Calculations on orthorhombic GaAuAg₄ in Amm2, #38 with r2SCAN yield a C11 of 165 GPa, a C12 of 76.1 GPa, a C13 of 77.4 GPa, a C22 of 155 GPa, a C23 of 93.5 GPa and a C33 of 150 GPa.
Calculations on hexagonal NiYSi in P6̄m2, #187 with r2SCAN yield a L* value of 82, an a* of -3, a CIELAB b* of 26 and a C* value in CIELAB color space of 27.